First-principles data

CaGeO3 perovskite (space group Pnma), O vacancy, site 8d at 0.21 0.54 0.71 | r2SCAN with HSE06 band edges | emission width at 300 K (hole capture at charge +1): 0.67 eV
monoclinic ZrO2 (space group P21/c), interstitial Co | hybrid DFT (HSE06) | emission width at 300 K (hole capture at charge +1): 0.74 eV
AgLaSSe$_2$Sr (space group No. 63), point defect Zr$_{La}$ | r2SCAN+rVV10 with HSE06 band edges (remark: further charges may be stable) | emission width at 300 K (hole capture at charge 0): 0.34 eV
As$_2$O$_6$Pb (space group No. 162), point defect F$_{O}$ | r2SCAN with HSE06 band edges | emission width at 300 K (hole capture at charge -1): 0.75 eV
Rb2SrThS4 (space group P2/m), Ho on Th's site | r2SCAN+rVV10 with HSE06 band edges | emission width at 300 K (electron capture at charge 0): 0.44 eV
YBiSe3 (space group P21/m), Se vacancy, site 2e at 0.75 0.25 -0.02 | r2SCAN+rVV10 with HSE06 band edges (remark: further charges may be stable) | emission width at 300 K (electron capture at charge +2): 0.36 eV
langasite-type Ga$_5$La$_3$O$_{14}$Sn, point defect Cr$_{Sn}$ | r2SCAN with HSE06 band edges (remark: By its imaginary polar vibration the perfect crystal would distort at 0 K, and these numbers are for the undistorted form) | emission width at 300 K (hole capture at charge -1): 0.66 eV
brannerite-type CdV2O6 (space group C2/m), F on O's site, site 4i at 0.33 0 0.87 | r2SCAN with HSE06 band edges (remark: further charges may be stable) | emission width at 300 K (hole capture at charge 0): 0.49 eV
GeN$_4$SiZn$_2$ (space group No. 82), point defect Li$_{Zn}$, 2c site (0, 0.5, 0.25) | r2SCAN with HSE06 band edges (remark: further charges may be stable) | emission width at 300 K (electron capture at charge 0): 0.54 eV
HoAsO4 (space group I41/amd), Ce on Ho's site | r2SCAN with HSE06 band edges | emission width at 300 K (hole capture at charge 0): 0.60 eV
BiO$_{11}$Sr$_2$V$_3$ (space group No. 2), point defect Va$_{O}$, Wyckoff site 2i, x = 0.47, y = 0.66, z = 0.41 | r2SCAN with HSE06 band edges (remark: further charges may be stable) | emission width at 300 K (hole capture at charge +1): 0.73 eV
clinobarylite (BaBe$_2$O$_7$Si$_2$), point defect K$_{Ba}$ | r2SCAN with HSE06 band edges (remark: further charges may be stable) | emission width at 300 K (electron capture at charge 0): 0.85 eV
BaF$_2$O$_7$Si$_2$Y$_2$ (space group No. 2), point defect v$_{Ba}$ | r2SCAN with HSE06 band edges | emission width at 300 K (electron capture at charge -1): 0.75 eV
Mg$_2$Te$_3$Zn (space group No. 9), point defect v$_{Mg}$, 4a (0, 0.08, 0) | r2SCAN+rVV10 with HSE06 band edges | emission width at 300 K (electron capture at charge -1): 0.32 eV
Ba2LaSbO6 (space group R-3), Mn on Sb's site | r2SCAN with HSE06 band edges | emission width at 300 K (hole capture at charge -2): 0.69 eV